r2SCAN meta-GGA predicts that Li6NICl2 in C2/m has an E_hull of 25 meV/atom, an atomization energy per atom of 3.08 eV/atom, a ρ of 2.27 g/cm^3 and a formation energy with SOC of -1.271 eV/atom. r2SCAN meta-GGA predicts that MoO3 in R3c has a shear modulus G of 25.3 GPa, a tensile modulus of 60.8 GPa, a Poisson ratio (ν) of 0.20, a ρ of 4.44 g/cm^3, a bulk modulus of elasticity of 28.5 GPa and an elastic anisotropy (universal index) of 3.6. When MoO3 (orthorhombic, Pnma) is measured, the density is 4.692 g/cm³. r2SCAN+rVV10 gives C24H30N8O6S2 in P-1 a dNN(H–N) of 1.01 Å, a dNN(C–H) of 1.08 Å, a shortest N–N distance of 1.26 Å, a dNN(C–N) of 1.33 Å, a shortest C–C distance of 1.34 Å and a dNN(O–S) of 1.46 Å. r2SCAN meta-GGA predicts that Sc2GaAl2 in Amm2 has an average Bader volume per Sc atom of 12.4 Å³, an average Bader volume per Ga atom of 25.4 Å³ and an average Bader volume per Al atom of 20.8 Å³. PBE0 predicts that a vacancy of Hf next to interstitial H in HfSiO4 in I41/amd (remark: the host may rearrange around v_Hf–H_i(+1)) has a trap level Et − Ev (+/-) of 1.76 eV. r2SCAN+rVV10 gives PaCuRbSe3 in Cmcm an E_hull of 0.0 meV/atom, an atomization energy per atom of 4.69 eV/atom, a ρ of 6.16 g/cm^3 and a formation energy with SOC of -1.363 eV/atom. r2SCAN meta-GGA predicts that CuBeF5 in C2/c has an enthalpy of formation of -2.42 eV/atom. r2SCAN+U gives HfFe2F8 in I-42m an n-type DOS effective mass of 4.1 m_e, an effective conduction band density of states (300 K) of 2.1e+20 per cm³, an energy separation to the next conduction band of the same spin of 0.07 eV, a mh* (DOS) of 25 m_e, a Nv at room temperature of 3.1e+21 per cm³ and an energy separation to the next valence band of the same spin of 2.02 eV.